DFT results

At the DFT-PBEsol level, orthorhombic AlCr2Ga11Ti2 [Fmm2] shows a unit-cell volume of 947.4 Å³, a number of formula units Z of 4 and a volume per atom of 14.80 Å³. At the mBEEF level, VSi2 [Fm-3m] shows a unit-cell volume of 184.4 Å³ and a number of formula units Z of 4. According to r2SCAN+rVV10, gittinsite (CaO7Si2Zr) has a unit-cell volume (Z = 2) of 271.3 Å³. According to r2SCAN+U, Li2CrF5 [C2/m] has a unit-cell volume of 177.0 Å³ and a number of formula units Z of 2. At the DFT-HSE06 level, monoclinic Ge2KO6Sc [C2/c] shows a unit-cell volume of 530.0 Å³ and a number of formula units Z of 4. At the r2SCAN+U+rVV10 level, monoclinic Ni2O5Sn [C2/c] shows a unit-cell volume (32 atoms) of 333.1 Å³. According to r2SCAN+D3(BJ), rhombohedral CdIn2S4 [R-3m] has a unit-cell volume (hexagonal axes) of 455.3 Å³, a number of atoms in the cell of 21 and a volume per atom of 21.68 Å³. At the DFT-PBE level, tetragonal AlGa [P4/mmm] shows a unit-cell volume of 35.20 Å³ and a number of formula units Z of 1. At the DFT-r2SCAN level, Fe5Sb2Te2 [P42/m] shows a unit-cell volume (Z = 2) of 351.2 Å³. At the PET-OMAD-S+D3(BJ) (machine-learned potential) level, rhombohedral CaPS3 [R-3] shows a unit-cell volume (hexagonal axes) of 641.4 Å³, a number of formula units Z of 6 and a volume per atom of 21.38 Å³. At the DFT-r2SCAN level, Gd3Ni7B2 [P63/mmc] shows a unit-cell volume (Z = 2) of 318.0 Å³ and a volume per atom of 13.25 Å³. According to DFT-HSE06, monoclinic K2LiNaO4Pb [Cm] has a unit-cell volume (18 atoms) of 273.8 Å³ and a volume per atom of 15.21 Å³. According to DFT-r2SCAN, monoclinic Cr2NaO8Rh [C2/m] has a unit-cell volume of 316.6 Å³ and a number of formula units Z of 2. At the DFT-r2SCAN level, tetragonal Au4SbSn [P4mm] (remark: doubtful: it relaxed to a cell whose proportions differ from the given one's by over 8%) shows a unit-cell volume (6 atoms) of 125.3 Å³. At the HISS level, monoclinic AlCaCl4F2In [C2] shows a unit-cell volume (Z = 2) of 454.8 Å³. According to DFT-r2SCAN, cubic FeNbSb [F-43m] has a unit-cell volume (12 atoms) of 208.0 Å³. At the PBE+D3(BJ) level, trigonal Se [P3121] (remark: doubtful: it relaxed to a cell whose proportions differ from the given one's by over 8%) shows a unit-cell volume of 73.30 Å³ and a number of atoms in the cell of 3. At the PET-MAD-S 1.6 (machine-learned potential) level, Sr2Zn2Al [Immm] shows a unit-cell volume (Z = 2) of 263.9 Å³. According to DFT-PBEsol, tetragonal AlGaNi6 [P4/mmm] has a unit-cell volume of 87.61 Å³ and a number of formula units Z of 1. At the MACE-MPA-0 (machine-learned potential) level, triclinic Ag4In4SeTe7 [P1] shows a unit-cell volume of 550.3 Å³ and a number of formula units Z of 1. According to DFT-PBEsol, monoclinic CoFe3 [P2/m] has a unit-cell volume (4 atoms) of 44.53 Å³. According to DFT-PBEsol, orthorhombic Al6Ta3W2 [Cmmm] has a unit-cell volume (Z = 2) of 346.3 Å³. According to PET-MAD (a learned potential that was trained on r2SCAN), at its own relaxed structure and not DFT's, bixbyite In2O3 [Ia-3] has a unit-cell volume (80 atoms) of 1047 Å³. At the DFT-r2SCAN level, Pb2MgSe2Te [P-3m1] shows a unit-cell volume (6 atoms) of 168.7 Å³.